Simulation summary

According to r²SCAN, La(AsF6)F2 (C2/c) has a magnetic moment of 0.00 μB/formula unit.
According to r²SCAN, VPt2S4Te2 (#12) (remark: another spin order may be lower) has a magnetic moment of 1.41 μB/formula unit.
At the r²SCAN level, sodium rhenium nitride (Na2ReN3) (#36) shows a magnetic moment of 0.00 μB per formula unit.
At the r²SCAN level, the Ho-Sc-Os compound HoScOs (#62) (remark: 4f moments left out) shows a total spin moment of 0.00 μB/formula unit.
At the r2SCAN+rVV10 level, (NO)(PF6) (#19) shows a total magnetization per formula unit of 0.00 μ_B.
According to r²SCAN, the Ti-Ta-W-Hg compound TiTaW6Hg (#129) has a net magnetic moment of 0.00 μB per formula unit.
According to r²SCAN, GdAg16Al7B8O32 (#82) (remark: the magnetic order is undecided) has a magnetic moment per formula unit of 7.00 μB.
At the r²SCAN level, nickel niobium oxide (Ni5Nb3O12) (#146) shows a net moment per formula unit of 5.0 μB.
According to r2SCAN+rVV10, AgHgSbSe4 (I-4) has a magnetic moment of 0.00 μB/formula unit.
At the r2SCAN+rVV10 level, PSBr (#14) shows a net magnetic moment of 0.00 μB per formula unit.
According to GGA-PBE, RbSnIO6 (P312) has a magnetic moment per formula unit of 0.00 μB.
At the GGA-PBEsol level, titanium tantalum oxide (TiTaO4) (#109) (remark: other calculations of this phase find no net moment) shows a net magnetic moment of 0.80 μB per formula unit.
At the r2SCAN+rVV10 level, rock-salt GeTe shows a net magnetic moment of 0.00 μB per formula unit.
According to GGA-PBEsol, GdAg2In (Fm-3m) (remark: other calculations of this phase find no net moment) has a net moment of 7.13 μB/formula unit.
At the r²SCAN level, potassium indium selenide (KInSe2) (#122) shows a magnetic moment of 0.00 μB per formula unit.
According to PW91, KCo2Se2 (I4/mmm) (remark: other calculations of this phase find no net moment) has a magnetic moment of 2.00 μB per formula unit.